Simulation summary

tysonite-type BiF₃ by r²SCAN → ⟨ε∞⟩ 3.63
BaCa2ZnSe4 in Cmcm by r²SCAN+rVV10 and r²SCAN → ⟨ε∞⟩ 5.40
Zr2Pd2GaBi in I-42d by r²SCAN → ⟨ε∞⟩ 20.23